Computed values

1. ZnSe: PBEsol+D3(BJ) theoretical band-gap energy 1.50 eV [measured: band gap 2.7 eV (p-type)]
2. YScIn2N4 in R-3m: DFT-PBEsol lattice parameter a 3.331 Å, c-axis lattice parameter 31.55 Å, calculated density 6.896 g/cm³, average nearest-neighbor distance 2.318 Å
3. Li4PH in I4_1/a, tetragonal: r2SCAN+D4 static k value 14.6
4. ZnCSe3 in R-3c, rhombohedral: MACE-MPA-0 (machine-learned potential) (remark: without LO-TO splitting) maximum zone-center phonon frequency (no LO-TO splitting) 656 cm⁻¹
5. BaAl2Te4 in I422, tetragonal: r2SCAN+rVV10 calculated density 4.74 g/cm³, formation energy with respect to competing phases 9 meV per atom, E_coh per atom 3.87 eV per atom
6. Mg2NiGa in F-43m, cubic: DFT-r2SCAN calculated density 4.86 g/cm³, E_coh per atom 2.85 eV per atom, total density of states (TDOS) at E_F 0.30 per eV per atom
7. BN in P-6m2: optB86b-vdW E_form -1.33 eV per atom [measured: BN (hexagonal, P63/mmc): formation enthalpy -254.4 kJ/mol, or -1.318 eV/atom (298 K)]
8. Ba5GeO3 in C2/c, monoclinic, no spin: DFT-r2SCAN E_form -1.97 eV per atom
9. GaSbO4 in Cmmm, orthorhombic: r2SCAN, averaged at 300 K ⟨m_h*⟩ 1.48 m_0
10. Tl2MnO4 in C2/m, monoclinic: r2SCAN+rVV10 magnetic moment per atom 0.14 μ_B/atom
11. WReAl in P4/nmm, tetragonal: DFT-r2SCAN E_form -0.09 eV per atom
12. Hf2TiCN2 in P3m1: DFT-r2SCAN second-order elastic constant C33 476.6 GPa, second-order elastic constant C44 192.2 GPa, ħω_p (directional average) 5.901 eV, intraband plasma energy for polarisation parallel to the basal plane 6.339 eV, free-carrier plasma energy in the c direction 4.908 eV, direction-averaged ρλ 10.23 10⁻¹⁶ Ω m²
13. hcp Mg in P6_3/mmc, hexagonal: DFT (LDA) lowest zone-center optical phonon frequency (negative if imaginary) 130.4 cm⁻¹
14. Pb2(BF4)F3 in P31m: DFT-r2SCAN calculated density 6.14 g/cm³, formation energy with respect to competing phases 83 meV per atom, E_coh per atom 4.52 eV per atom
15. W2Te3O15 in R-3c, rhombohedral, element: Te: r2SCAN, harmonic lowest Γ-point optical phonon frequency (r2SCAN, negative if imaginary) 73 cm⁻¹, highest Γ-point phonon frequency without LO-TO splitting (r2SCAN) 978 cm⁻¹, r2SCAN frequency of the softest cell-doubling mode (imaginary shown as negative) 37 cm⁻¹, largest imaginary phonon frequency (r2SCAN, given as negative, 0 if none) 0 cm⁻¹, ω_max (r2SCAN) 978 cm⁻¹, average phonon frequency (r2SCAN) 412 cm⁻¹
16. Li2HgGeO4 in I-42m, tetragonal: DFT-r2SCAN E_form -1.68 eV per atom